Calculations on Sc2AlGe2 in C2/m, No. 12 with r²SCAN yield an energy above the convex hull of 58 meV/atom, a cohesive energy Ec of 4.56 eV atom⁻¹, a Fermi-level density of states of 0.33 per eV per atom, a bare electronic specific heat coefficient γ of 3.90 mJ/(mol K²) and a density of 4.73 g cm⁻³.
With r²SCAN, we obtain for La5Co2Ni in I4/mcm, No. 140 an energy above the convex hull of 117 meV/atom, a cohesive energy Ec of 4.22 eV atom⁻¹, a Fermi-level density of states of 0.78 per eV per atom, a bare electronic specific heat coefficient γ of 14.72 mJ/(mol K²) and a density of 7.01 g cm⁻³.
Experimentally, V2GeC (P63/mmc) has a Sommerfeld coefficient of 19 mJ/(mol K²) (MAX phase, low-temperature heat capacity) and a density of 6.49 g/cm³ (theoretical density from lattice parameters). With r²SCAN, we obtain for V2GeC in P63/mmc an energy above the convex hull of 0.0 meV/atom, a cohesive energy Ec of 5.75 eV atom⁻¹, a Fermi-level density of states of 0.62 per eV per atom, a bare electronic specific heat coefficient γ of 5.84 mJ/(mol K²) and a density of 6.60 g cm⁻³.
With r²SCAN, we obtain for Pd2AuZn3 in P4/mmm, No. 123 an energy above the convex hull of 12 meV/atom, a cohesive energy Ec of 3.14 eV atom⁻¹, a Fermi-level density of states of 0.28 per eV per atom, a bare electronic specific heat coefficient γ of 3.96 mJ/(mol K²), a density of 11.56 g cm⁻³ and an energy of formation including the spin-orbit interaction of -0.464 eV atom⁻¹.